Calculated properties

Al3Au2NiZr3 (space group P-62m, hexagonal) was studied in r2SCAN meta-GGA, where its electrons per atom (filled shells, Zr 4d) equals 3.1, its band centre from the Fermi level (filled shells, Zr 4d) equals -2.25 eV, its electrons per atom (filled shells, Ni 3d) equals 8.8, its band centre from the Fermi level (filled shells, Ni 3d) equals -2.55 eV, its electrons per atom (filled shells, Au 5d) equals 9.4 and its band centre from the Fermi level (filled shells, Au 5d) equals -5.75 eV.

Within r2SCAN meta-GGA, Sc4Mg3Hf (space group P4/mmm) is found to have an electrons per atom (filled shells, Sc 3d) of 2.0, a band centre from the Fermi level (filled shells, Sc 3d) of -1.01 eV, an electrons per atom (filled shells, Hf 5d) of 3.2 and a band centre from the Fermi level (filled shells, Hf 5d) of -1.16 eV.

Sc4GeAs3 (space group Pm-3m) was studied in r2SCAN meta-GGA, where its electrons per atom (filled shells, Sc 3d) equals 1.8, its band centre from the Fermi level (filled shells, Sc 3d) equals -1.88 eV, its electrons per atom (filled shells, Ge 4s) equals 1.5, its band centre from the Fermi level (filled shells, Ge 4s) equals -7.89 eV, its electrons per atom (filled shells, Ge 4p) equals 3.2 and its band centre from the Fermi level (filled shells, Ge 4p) equals -1.40 eV.

SnRh3CaGe (space group P-6m2, hexagonal) was studied in r2SCAN meta-GGA, where its electrons per atom (filled shells, Rh 4d) equals 8.5, its band centre from the Fermi level (filled shells, Rh 4d) equals -2.34 eV, its electrons per atom (filled shells, Sn 5s) equals 1.4, its band centre from the Fermi level (filled shells, Sn 5s) equals -8.17 eV, its electrons per atom (filled shells, Sn 5p) equals 2.7 and its band centre from the Fermi level (filled shells, Sn 5p) equals -3.53 eV.

RhLa3Ca (space group Pm-3m, cubic) was studied in r2SCAN meta-GGA, where its electrons per atom (filled shells, La 5d) equals 2.2, its band centre from the Fermi level (filled shells, La 5d) equals -1.51 eV, its electrons per atom (filled shells, La 4f) equals 0.1, its band centre from the Fermi level (filled shells, La 4f) equals -1.91 eV, its electrons per atom (filled shells, Rh 4d) equals 8.3 and its band centre from the Fermi level (filled shells, Rh 4d) equals -3.28 eV.

InIrCa2N (space group P4/mmm, tetragonal) was studied in r2SCAN meta-GGA, where its electrons per atom (filled shells, Ir 5d) equals 7.7, its band centre from the Fermi level (filled shells, Ir 5d) equals -3.22 eV, its electrons per atom (filled shells, In 5s) equals 1.6, its band centre from the Fermi level (filled shells, In 5s) equals -5.72 eV, its electrons per atom (filled shells, In 5p) equals 2.7 and its band centre from the Fermi level (filled shells, In 5p) equals -1.93 eV.

Ta6MoOs (space group I4/mmm) was studied in r2SCAN meta-GGA, where its electrons per atom (filled shells, Ta 5d) equals 4.0, its band centre from the Fermi level (filled shells, Ta 5d) equals -2.10 eV, its electrons per atom (filled shells, Mo 4d) equals 5.4, its band centre from the Fermi level (filled shells, Mo 4d) equals -2.10 eV, its electrons per atom (filled shells, Os 5d) equals 6.9 and its band centre from the Fermi level (filled shells, Os 5d) equals -3.12 eV.

Within r2SCAN meta-GGA, TaAmSr2O6 (space group P21/c, monoclinic) is found to have an electrons per atom (filled shells, Am 6d) of 1.2, a band centre from the valence band top (filled shells, Am 6d) of -4.71 eV, an electrons per atom (filled shells, Am 5f) of 6.3, a band centre from the valence band top (filled shells, Am 5f) of -0.82 eV, an electrons per atom (filled shells, Ta 5d) of 2.4 and a band centre from the valence band top (filled shells, Ta 5d) of -5.58 eV.

Within r2SCAN+rVV10, AuBa2As (space group Fm-3m, cubic) is found to have an electrons per atom (filled shells, As 4p) of 4.8 and a band centre from the valence band top (filled shells, As 4p) of -1.02 eV.

Within r2SCAN meta-GGA, Zn3Y2Sr (space group P4/mmm, tetragonal) is found to have an electrons per atom (filled shells, Y 4d) of 2.6, a band centre from the Fermi level (filled shells, Y 4d) of -1.66 eV, an electrons per atom (filled shells, Zn 3d) of 10 and a band centre from the Fermi level (filled shells, Zn 3d) of -7.19 eV.

Ga2Pt8Ni (space group C2/m, monoclinic) was studied in r2SCAN meta-GGA, where its electrons per atom (filled shells, Ga 4p) equals 2.2 and its band centre from the Fermi level (filled shells, Ga 4p) equals -4.94 eV.

Eu(OH)2·H2O (space group P21/m, monoclinic) was studied in r2SCAN meta-GGA, where its electrons per atom (filled shells, Eu 5d) equals 0.8, its band centre from the Fermi level (filled shells, Eu 5d) equals -7.00 eV, its electrons per atom (filled shells, Eu 4f) equals 6.8, its band centre from the Fermi level (filled shells, Eu 4f) equals -0.12 eV, its electrons per atom (filled shells, O 2p) equals 4.8 and its band centre from the Fermi level (filled shells, O 2p) equals -7.07 eV.

CsSbPoO6 (space group Imma, orthorhombic) was studied in r2SCAN meta-GGA, where its electrons per atom (filled shells, Cs 5p) equals 6.0, its band centre from the valence band top (filled shells, Cs 5p) equals -5.61 eV, its electrons per atom (filled shells, Sb 5s) equals 0.6, its band centre from the valence band top (filled shells, Sb 5s) equals -7.92 eV, its electrons per atom (filled shells, Sb 5p) equals 1.1 and its band centre from the valence band top (filled shells, Sb 5p) equals -4.55 eV.

BiZr2S (space group R3m, rhombohedral) was studied in r2SCAN meta-GGA, where its electrons per atom (filled shells, S 3p) equals 4.4 and its band centre from the Fermi level (filled shells, S 3p) equals -6.46 eV.

CuPd6Mn2 (space group P42/mnm, tetragonal) was studied in r2SCAN meta-GGA, where its electrons per atom (filled shells, Mn 3d) equals 5.4, its band centre from the Fermi level (filled shells, Mn 3d) equals -2.99 eV, its electrons per atom (filled shells, Pd 4d) equals 9.4, its band centre from the Fermi level (filled shells, Pd 4d) equals -2.65 eV, its electrons per atom (filled shells, Cu 3d) equals 9.8 and its band centre from the Fermi level (filled shells, Cu 3d) equals -2.29 eV.

Within r2SCAN meta-GGA, GaPd2LaSi (space group P4/nmm, tetragonal) is found to have an electrons per atom (filled shells, La 5d) of 2.1, a band centre from the Fermi level (filled shells, La 5d) of -2.47 eV, an electrons per atom (filled shells, La 4f) of 0.2, a band centre from the Fermi level (filled shells, La 4f) of -1.99 eV, an electrons per atom (filled shells, Pd 4d) of 9.2 and a band centre from the Fermi level (filled shells, Pd 4d) of -3.67 eV.

Fe2La2C2N (space group C2/m, monoclinic) was studied in r2SCAN meta-GGA, where its electrons per atom (filled shells, C 2p) equals 3.3, its band centre from the Fermi level (filled shells, C 2p) equals -3.24 eV, its electrons per atom (filled shells, N 2p) equals 4.0 and its band centre from the Fermi level (filled shells, N 2p) equals -4.40 eV.

NbScP (space group Pnma, orthorhombic) was studied in r2SCAN meta-GGA, where its electrons per atom (filled shells, Sc 3d) equals 1.9, its band centre from the Fermi level (filled shells, Sc 3d) equals -1.79 eV, its electrons per atom (filled shells, Nb 4d) equals 4.4, its band centre from the Fermi level (filled shells, Nb 4d) equals -2.08 eV, its electrons per atom (filled shells, P 3p) equals 3.8 and its band centre from the Fermi level (filled shells, P 3p) equals -4.02 eV.

Within r2SCAN meta-GGA, BaPt3AuGa (space group P-6m2) is found to have an electrons per atom (filled shells, Ba 5p) of 6.0, a band centre from the Fermi level (filled shells, Ba 5p) of -13.35 eV, an electrons per atom (filled shells, Pt 5d) of 9.1, a band centre from the Fermi level (filled shells, Pt 5d) of -2.99 eV, an electrons per atom (filled shells, Au 5d) of 9.6 and a band centre from the Fermi level (filled shells, Au 5d) of -4.65 eV.

Within r2SCAN meta-GGA, MoNbTa2B4 (space group Amm2, orthorhombic) is found to have an electrons per atom (filled shells, B 2p) of 2.5 and a band centre from the Fermi level (filled shells, B 2p) of -4.97 eV.

Al5Rh3 (space group Cmmm, orthorhombic) was studied in r2SCAN meta-GGA, where its electrons per atom (filled shells, Rh 4d) equals 8.5, its band centre from the Fermi level (filled shells, Rh 4d) equals -3.40 eV, its electrons per atom (filled shells, Al 3p) equals 2.1 and its band centre from the Fermi level (filled shells, Al 3p) equals -4.73 eV.

Within r2SCAN meta-GGA, InPt6Mn (space group Fm-3m, cubic) is found to have an electrons per atom (filled shells, In 5p) of 2.2 and a band centre from the Fermi level (filled shells, In 5p) of -4.87 eV.

Cs3Ag3Sb2 (space group R-3m) was studied in r2SCAN+rVV10, where its electrons per atom (filled shells, Cs 5p) equals 6.0, its band centre from the valence band top (filled shells, Cs 5p) equals -9.21 eV, its electrons per atom (filled shells, Ag 4d) equals 9.9, its band centre from the valence band top (filled shells, Ag 4d) equals -3.81 eV, its electrons per atom (filled shells, Sb 5s) equals 1.7 and its band centre from the valence band top (filled shells, Sb 5s) equals -8.18 eV.

Within r2SCAN+rVV10, Sr4SnSbO (space group Cmcm) is found to have an electrons per atom (filled shells, Sb 5p) of 4.9, a band centre from the Fermi level (filled shells, Sb 5p) of -1.43 eV, an electrons per atom (filled shells, O 2p) of 5.4 and a band centre from the Fermi level (filled shells, O 2p) of -3.28 eV.